[vdW-DF-C09] rhombohedral Ti4Cr2AlSn (space group R-3m): volume of the conventional unit cell (hexagonal axes, 24 atoms) = 367.6 Å³
[MACE-MPA-0 (machine-learned potential)] tetragonal zirconium dioxide: volume of the conventional unit cell (6 atoms) = 70.57 Å³, volume per atom = 11.76 Å³
[DFT (PBEsol)] rhombohedral CuBiS2 (space group R-3m): volume of the conventional unit cell (hexagonal axes, 12 atoms) = 321.0 Å³
[DFT (r2SCAN)] rhombohedral Sr2AuN (space group R-3m): volume of the conventional unit cell (hexagonal axes, Z = 3) = 291.9 Å³